Simulation summary

[r2SCAN+rVV10] film of cubic LiBr(100) on cubic BaSnO₃(100): work of interfacial separation = 0.642 J/m^2, shortest interatomic distance across the interface = 2.02 Å, dipole-induced potential shift at the interface = 1.08 eV
[r2SCAN+rVV10] film of rhombohedral PdCoO₂(0001) on cubic K₂Te(110), coincidence cell 3 (remark: this method failed a lab check: work of separation): work of interfacial separation = 1.51 J/m^2